According to HSE06, Tc2NiRbO8 (C2/m) has a calculated band gap of 0.0 eV.